DFT results

Ruddlesden-Popper SrSm₂Al₂O₇, at 300 K | r²SCAN | median free path (heat carriers): 16 nm | median speed (heat carriers): 3.5 km/s | median lifetime (heat carriers): 5.0 ps
Ba4PtO6 (space group R-3c), at 600 K | r²SCAN | median free path (heat carriers): 9.1 nm | median speed (heat carriers): 2.0 km/s | median lifetime (heat carriers): 4.4 ps
GeSb (space group C2/m), at 300 K | r2SCAN+rVV10 | median free path (heat carriers): 67 nm | median speed (heat carriers): 1.6 km/s | median lifetime (heat carriers): 37 ps
ZnNiScO₄ (space group C2/c), at 600 K | r2SCAN+U | median free path (heat carriers): 48 nm | median speed (heat carriers): 3.6 km/s | median lifetime (heat carriers): 12 ps
K₂LiBO₃ (space group C2), at 300 K | r²SCAN | median free path (heat carriers): 4.1 nm | median speed (heat carriers): 2.4 km/s | median lifetime (heat carriers): 1.5 ps
Cs₂Au₂SnS₄ (space group Fddd), at 300 K | r2SCAN+rVV10 | median free path (heat carriers): 11 nm | median speed (heat carriers): 1.0 km/s | median lifetime (heat carriers): 9.0 ps
CuMg₂GaSe₄ (space group I4̄2m), at 300 K | r²SCAN | median free path (heat carriers): 92 nm | median speed (heat carriers): 2.1 km/s | median lifetime (heat carriers): 40 ps
tolbachite (CuCl2) (space group C2/m), at 300 K | r2SCAN+rVV10 | median free path (heat carriers): 18 nm | median speed (heat carriers): 3.5 km/s | median lifetime (heat carriers): 5.3 ps
Al₂SbP (space group I4̄2d), at 600 K | r2SCAN+rVV10 | median free path (heat carriers): 230 nm | median speed (heat carriers): 3.0 km/s | median lifetime (heat carriers): 74 ps
Ba3Sb2P (space group P-62m), at 300 K | r2SCAN+rVV10 | median free path (heat carriers): 28 nm | median speed (heat carriers): 1.7 km/s | median lifetime (heat carriers): 15 ps
BaAu2GeSe2S2 (space group C2), at 300 K | r2SCAN+rVV10 | median free path (heat carriers): 14 nm | median speed (heat carriers): 1.2 km/s | median lifetime (heat carriers): 11 ps
BaAl4Sb2O12 (space group I4/m), at 600 K | r²SCAN | median free path (heat carriers): 21 nm | median speed (heat carriers): 3.1 km/s | median lifetime (heat carriers): 9.0 ps
hafnon (HfSiO₄), at 600 K | r²SCAN | median free path (heat carriers): 34 nm | median speed (heat carriers): 3.6 km/s | median lifetime (heat carriers): 9.6 ps
LiLuW2O8 (space group P2/c), at 300 K | r²SCAN | median free path (heat carriers): 10 nm | median speed (heat carriers): 2.0 km/s | median lifetime (heat carriers): 5.3 ps
CuAl₂O₄ (space group I4₁/amd), at 600 K | r²SCAN | median free path (heat carriers): 2.4 nm | median speed (heat carriers): 3.7 km/s | median lifetime (heat carriers): 0.70 ps
Ag₂AsPS₄ (space group P1), at 300 K | r2SCAN+rVV10 | median free path (heat carriers): 24 nm | median speed (heat carriers): 1.7 km/s | median lifetime (heat carriers): 13 ps